{"compound": "NaBa2(O2)3", "space_group": "P4_2/mnm", "method": "r2SCAN", "heat of formation [eV/atom]": -1.57}
{"compound": "BaAgSb", "space_group": "P-6m2", "method": "r²SCAN+rVV10", "heat of formation [eV/atom]": -0.89}
{"compound": "LiCuIn2Se4", "space_group": "I-42m", "method": "PBEsol", "heat of formation [eV/atom]": -0.62}
{"compound": "YScPd2", "space_group": "P4/mmm", "method": "r2SCAN", "heat of formation [eV/atom]": -0.87}
{"compound": "Sr2Rh4IrSb3", "space_group": "P-4m2", "method": "r2SCAN", "heat of formation [eV/atom]": -0.63}
{"compound": "NdPaN2Se", "space_group": "I4mm", "method": "r2SCAN", "heat of formation [eV/atom]": -2.00}
{"compound": "La5As4Se", "space_group": "Immm", "method": "r²SCAN+rVV10", "heat of formation [eV/atom]": -1.96}
{"compound": "V2MoMnB4", "space_group": "Pmm2", "method": "r2SCAN", "heat of formation [eV/atom]": -0.69}
{"compound": "Ni5Ir4", "space_group": "I4/mmm", "method": "r2SCAN", "heat of formation [eV/atom]": 0.06}
{"compound": "ZnMnSe2", "space_group": "I-42d", "method": "r2SCAN", "heat of formation [eV/atom]": -0.89}
{"compound": "Sc2GeO5", "space_group": "C2/c", "method": "HSE06", "heat of formation [eV/atom]": -2.97}
{"compound": "Sn5CdSe6", "space_group": "C2/m", "method": "MACE-MPA-0 (machine-learned potential)", "heat of formation [eV/atom]": -0.44}